Simulation summary

Compound, Symmetry, Theory, Interband contribution to ε2 at 0.5 eV, Interband contribution to ε2 at 0.75 eV, Interband contribution to ε2 at 1 eV, Interband contribution to ε2 at 1.25 eV, Interband contribution to ε2 at 1.5 eV, Interband contribution to ε2 at 2 eV
SrMg₂In₉, P4/mmm, r2SCAN meta-GGA, 170, 119, 85, 50, 31, 14